First-principles data

Compound  Symmetry  Theory  Np local moment [μ_B]
Sr2NpO4  Pbam, #55  r2SCAN+U  2.58